DFT results

At the DFT (r2SCAN) level, Sc₄Si₂N (space group I4/mmm) shows a resistivity times mean free path along worst axis of 24.3 ×10⁻¹⁶ Ω m² and a spin polarisation of current of 34 %.
According to DFT (r2SCAN), Zr₃RuRh₂ (space group P4/mmm) has an elastic constant (C11) of 241 GPa, an elastic constant (C12) of 134 GPa, an elastic constant (C13) of 168 GPa, an elastic constant (C33) of 205 GPa, an elastic constant (C44) of 50.0 GPa and an elastic constant (C66) of 50.2 GPa.
According to DFT (r2SCAN), Cs2TlSbF6 (space group R3) has a volume of 22 Å³/atom.
At the DFT (r2SCAN) level, PbSnO₃ (space group Fd3̄m) shows an interband ε2 (3 eV) of 2.5 and an interband ε2 (5 eV) of 4.3.
According to DFT (r2SCAN), Rb3Ba2RhO6 (space group C2/m) has an energy above hull of 50 meV/atom, a cohesive energy of 4.11 eV/atom and a density of 5.42 g/cm³.
According to r²SCAN+rVV10, the P6₃/mmc Ta₃AlC₂ (0001)/Fm3̄m ThP (100) interface has a work of separation of 2.87 J/m², a shortest distance across of 2.58 Å and a contact potential of 2.22 eV.
According to DFT (r2SCAN), Ni₂₁Zn₂B₆ (space group Fm3̄m) has a bulk modulus of 236 GPa.
According to hybrid DFT (HSE06), orthorhombic BaSi₂ (space group Pnma) has a computed band gap of 1.4 eV. When it is measured, the band gap is 1.3 eV (orthorhombic, BaSi2 type, 300 K, indirect; one of two listed values).
According to DFT (r2SCAN), NaCaSnCl₃F₂ (space group Cm) has a volume of 26 Å³/atom.
At the r²SCAN+rVV10 level, Cs₂Ce₂PuS₆ (space group C2/m) shows a mean Bader basin volume (Cs) of 38.3 Å³, a mean Bader basin volume (Ce) of 19.6 Å³, a mean Bader basin volume (Pu) of 20.5 Å³ and a mean Bader basin volume (S) of 34.0 Å³.
At the DFT (r2SCAN) level, Y₃IrC₄ (space group C2/m) shows a width of hyperbolic range of 0.00 eV and a mean interband ε2 from 800 to 2500 nm of 30.
At the r²SCAN+rVV10 level, KCd4Sb3 (space group R-3m) shows a sunlight absorbed by an opaque piece of 58 %, a daylight through a 10 nm film of 30 %, a width of hyperbolic range of 0.00 eV and a mean interband ε2 from 800 to 2500 nm of 6.1.
According to r²SCAN with HSE06 band edges, the Caᵢ defect in CaGeO₃ (space group P1̄) (in the growth that favours it most) has a formation energy with Fermi level in mid gap of 1.62 eV.
According to HSEsol, Ni₅In₃ (space group Cmmm) (+0.8% biaxial strain in the (010) plane) has a computed band gap of 0.0 eV.
At the DFT (r2SCAN) level, La₂CuZn₂ (space group C2/m) shows a mean Bader basin volume (La) of 25.7 Å³, a mean Bader basin volume (Cu) of 19.5 Å³ and a mean Bader basin volume (Zn) of 22.5 Å³.
According to r²SCAN+rVV10, the P4/mmm CoPt (100)/P4₂/nmc HfO₂ (100) interface has a shortest distance across of 1.94 Å and an interface dipole of 1.03 eV.
According to r²SCAN+D3(BJ), InGaBi₂S₂ (space group Cm) has a computed band gap of 0.7 eV.
At the HISS level, TlSbF₄ (space group C2) (-2% biaxial strain in the (001) plane) shows a lowest optical phonon at the zone centre (negative if imaginary) of 40.24 cm⁻¹.
At the DFT (PBEsol) level, B2 YAl shows a density of states within about 0.2 eV of the Fermi level of 0.348 states/eV per atom and a mean Fermi velocity of 5.471 10⁵ m/s.
According to DFT (PBEsol), Rb2InGaAs2O (space group Cm) (at 2 GPa) (remark: doubtful) has a hole mass (harmonic mean over directions) of 0.351 m_e.
At the DFT (r2SCAN) level, Sc4PdCo3 (space group R-3m) shows a density of states within about 0.2 eV of the Fermi level of 0.664 states/eV per atom.
At the PET-OMat-S (machine-learned potential) level, YCu₂Al₃ (space group P6/mmm) shows a lowest optical phonon at the zone centre (negative if imaginary) of 124.0 cm⁻¹.
At the HSE06 + SOC level, an InₓGa₁₋ₓP (x = 0.0625)/InₓAl₁₋ₓP (x = 0.1875) heterostructure on a (001) In₀.₀₆₂₅Ga₀.₉₃₇₅P substrate shows an electron barrier from the first layer into the second of -0.501 eV, a hole barrier from the first layer into the second of 0.413 eV, a computed first layer's gap of 2.208 eV and a computed second layer's gap of 2.120 eV.
At the phonons alone in r²SCAN, at 300 K level, Ti3ZnN (space group Cmcm) shows a mean free path of electrons at 300 K in r2SCAN, with any correction for spin-orbit coupling of 3.4 nm and a phonon-limited resistivity at 300 K in r2SCAN, with any correction for spin-orbit coupling of 44.02 μΩ cm.